Simulation summary

1. hexagonal Li2AuP in P6_3/mmc, no. 194: r2SCAN mass per unit volume 6.57 g/cm^3, decomposition energy (negative if stable) 16 meV atom⁻¹, E_coh per atom 3.14 eV per atom, total density of states (TDOS) at E_F 0.07 per eV per atom